formula	symmetry	functional	result
Zr3VTa6Si8	P1	GGA-PBEsol	unit cell volume 286.8 Å³; number of formula units Z 1
YHf2NbO8	Cm, #8	r²SCAN	cell volume (24 atoms) 281.8 Å³